DFT results

Compound  Symmetry  Case  Functional  Remark  Result
ordered Mg0.25Zn0.75S  I-42m, no. 121  vacant Zn site, Wyckoff position 4d (0, 0.5, 0.25), growth conditions most favorable for the defect  r2SCAN with HSE06 band edges  -  ΔE_f(q = -2) with the Fermi energy at the VBM 5.11 eV
As1 P3 Sn2 Zn2  C2, no. 5  vacant Sn site, under the most favorable growth conditions for the defect  r2SCAN with HSE06 band edges  further charges may be stable  ΔE_f(q = +2) with the Fermi energy at the VBM 1.65 eV; ΔE_f(q = +1) with the Fermi energy at the VBM 1.82 eV; ΔE_f(q = 0) with the Fermi energy at the VBM 1.85 eV; ΔE_f(q = -1) with the Fermi energy at the VBM 3.65 eV; ΔE_f(q = -2) with the Fermi energy at the VBM 4.97 eV; ΔE_f(q = -3) with the Fermi energy at the VBM 6.42 eV
Cu2MgSnSe4  I-4  Tm on Cu's site, site 2c at 0 0.5 0.25, in the growth that favours it most  r2SCAN with HSE06 band edges  further charges may be stable  ΔE_f(q = +2) with the Fermi energy at the VBM 0.91 eV
layered perovskite Sr2TiO4  -  Pr on the Sr site, under the most favorable growth conditions for the defect  r2SCAN with HSE06 band edges  Its formation energy is below zero at every Fermi level, so either the crystal takes up this defect in bulk, or a competing phase that would limit it isn't listed  ΔE_f(q = +1) with the Fermi energy at the VBM -4.06 eV; ΔE_f(q = 0) with the Fermi energy at the VBM -0.55 eV